crystal & space group & theory & mean Ce Bader volume [Å3] & mean Pt Bader volume [Å3] & mean P Bader volume [Å3] & mean O Bader volume [Å3] \\
\hline
Ce2PtP2O & C2/m, no. 12 & r²SCAN & 18.7 & 23.4 & 21.5 & 13.0 \\